Calculated properties

## spinel zinc manganite
r²SCAN+rVV10 results
total magnetic moment per atom: 0.00 μB per atom

## β-LiAsSe2
r2SCAN results
total magnetic moment per atom: 0.00 μB per atom

## VF3 (R-3c)
HSE06 results
total magnetic moment per atom: 0.50 μB per atom

## AgLi3C4 (R32)
r2SCAN results
total magnetic moment per atom: 0.00 μB per atom

## Na3Sr3GaP4 (P63mc)
r2SCAN results
total magnetic moment per atom: 0.00 μB per atom

## GaNbScC (P-3m1)
r2SCAN results
total magnetic moment per atom: 0.00 μB per atom

## SnSO4 (Pnma)
r²SCAN+rVV10 results
total magnetic moment per atom: 0.00 μB per atom

## NaVW2O8 (P2)
r²SCAN+U results
total magnetic moment per atom: 0.00 μB per atom

## MoRhGeAs (Pmn21)
r2SCAN results
total magnetic moment per atom: 0.40 μB per atom

## KCl3 (Pnma)
r²SCAN+rVV10 results
total magnetic moment per atom: 0.00 μB per atom

## MgFe2Br6 (Pnnm)
r²SCAN+U+rVV10 results
total magnetic moment per atom: 0.00 μB per atom

## Fe2MnO2F4 (Pnnm)
r²SCAN+U+rVV10 results
total magnetic moment per atom: 0.00 μB per atom